First-principles data

We ran r2SCAN with HSE06 band edges on Cu on Mg's site in CuMgVO4 (space group Cmcm) and found that its emission width at 300 K (electron capture at charge 0) is 0.36 eV. When a Mg_Y center in monoclinic OS2Y2 (space group P2_1/c, No. 14) (crystallographic site 4e, x/a = 0.08, y/b = 0.14, z/c = 0.32) is calculated with r2SCAN with HSE06 band edges (remark: further charges may be stable), the emission width at 300 K (electron capture at charge 0) is 0.50 eV. When an As_S center in orthorhombic SrS3 (strontium trisulfide) (space group Aea2, No. 41) (4a (0, 0, 0.46)) is calculated with r2SCAN+rVV10 with HSE06 band edges (remark: further charges may be stable), the emission width at 300 K (electron capture at charge 0) is 0.35 eV. When a Ce_Ca center in monoclinic Ca3Hf4O12Sr (space group Pm, No. 6) (Wyckoff site 1b, x = 0.98, y = 0.5, z = 0.91) is calculated with r2SCAN with HSE06 band edges, the emission width at 300 K (electron capture at charge +2) is 0.63 eV. We ran r2SCAN with HSE06 band edges on C on P's site in LaSi2P6 (space group Cmc21) (site 4a at 0 0.16 0.72) and found that its emission width at 300 K (electron capture at charge 0) is 0.30 eV. We ran r2SCAN with HSE06 band edges on Nb on Hf's site in HfTiO4 (space group P2/c) (remark: further charges may be stable) and found that its emission width at 300 K (hole capture at charge 0) is 0.60 eV. When a F_Se center in orthorhombic Mg2S2SeZn (space group Cmc2_1, No. 36) is calculated with r2SCAN with HSE06 band edges, the emission width at 300 K (hole capture at charge 0) is 0.62 eV. We ran r2SCAN with HSE06 band edges on N on S's site in AgCuAl2S4 (space group I-42m) (remark: further charges may be stable) and found that its emission width at 300 K (electron capture at charge 0) is 0.29 eV. When a Ge_Ca center in monoclinic Ca2Ge3O8 (space group C2/m, No. 12) is calculated with r2SCAN with HSE06 band edges (remark: further charges may be stable), the emission width at 300 K (hole capture at charge 0) is 0.69 eV. We ran r2SCAN with HSE06 band edges on a Ga_Mg center in orthorhombic F5GaMg (space group C222_1, No. 20) and found that its emission width at 300 K (hole capture at charge -1) is 0.83 eV. We ran r2SCAN with HSE06 band edges on an O_i center in orthorhombic MgSeO4 (magnesium selenate) (space group Pnma, No. 62) and found that its emission width at 300 K (hole capture at charge -2) is 0.70 eV. When C on O's site in LaRhO3 (space group Pnma) (site 4c at 0.48 0.25 0.6) is calculated with r2SCAN with HSE06 band edges (remark: further charges may be stable), the emission width at 300 K (hole capture at charge 0) is 0.36 eV. We ran r2SCAN with HSE06 band edges on a C_P center in monoclinic Ca5P8 (space group C2/m, No. 12) (Wyckoff position 4i (0.45, 0, 0.34)) (remark: further charges may be stable) and found that its emission width at 300 K (electron capture at charge 0) is 0.43 eV. When a F_S center in orthorhombic Ba2S4Ti (space group Pnma, No. 62) (4c position, (x, y, z) = (0.19, 0.25, 0.4)) is calculated with r2SCAN+rVV10 with HSE06 band edges (remark: further charges may be stable), the emission width at 300 K (hole capture at charge 0) is 0.43 eV. We ran r2SCAN with HSE06 band edges on an As_Si center in tetragonal P4SiSnZn2 (space group I-4, No. 82) and found that its emission width at 300 K (hole capture at charge 0) is 0.26 eV. When a Sr_Nd center in monoclinic NdO6Sr2Ta (space group P2_1/c, No. 14) is calculated with r2SCAN with HSE06 band edges, the emission width at 300 K (electron capture at charge 0) is 0.71 eV. When N vacancy in BaSi6N8 (space group Imm2) (site 4c at 0.22 0 0.54) is calculated with r2SCAN with HSE06 band edges, the emission width at 300 K (hole capture at charge 0) is 0.60 eV. When a Sn_Sr center in orthorhombic Sr2SnO4 (strontium orthostannate) (space group Cmce, No. 64) is calculated with r2SCAN with HSE06 band edges (remark: further charges may be stable), the emission width at 300 K (electron capture at charge +1) is 0.67 eV. We ran r2SCAN+rVV10 with HSE06 band edges on a Br_S center in monoclinic Zn2P2S6 (zinc phosphorus trisulfide) (space group C2/m, No. 12) (Wyckoff 8j, x = 0.25, y = 0.33, z = 0.25) (remark: further charges may be stable) and found that its emission width at 300 K (hole capture at charge -1) is 0.46 eV. We ran r2SCAN with HSE06 band edges on a Hf_i center in tetragonal Hf3O8Si (space group I-42m, No. 121) (remark: further charges may be stable) and found that its emission width at 300 K (hole capture at charge +2) is 0.54 eV. We ran r2SCAN with HSE06 band edges on a Ga_Ge center in monoclinic Al4GeO8 (space group C2/m, No. 12) (remark: further charges may be stable) and found that its emission width at 300 K (electron capture at charge 0) is 0.79 eV. When a Li_Zn center in rhombohedral GaInO6Zn3 (space group R3m, No. 160) (3a (0, 0, 0.12)) is calculated with r2SCAN with HSE06 band edges, the emission width at 300 K (electron capture at charge 0) is 0.54 eV. We ran HSE on Cl on O's site in rutile TiO2 (space group P42/mnm) (remark: further charges may be stable) and found that its emission width at 300 K (hole capture at charge 0) is 0.63 eV. We ran HSE on a Mg_Al center in magnesium aluminate spinel (remark: further charges may be stable) and found that its emission width at 300 K (electron capture at charge 0) is 0.76 eV.